Computed values

F₆MgNi₂ [P4₂/mnm, #136], ion: F, by: vacancy, directions: 3 by r2SCAN (on a learned potential's structures, which DFT didn't relax again where its forces were small, with any size correction from that potential's own relaxations) -> migration barrier E_m for 3D F diffusion by the vacancy mechanism 0.893 eV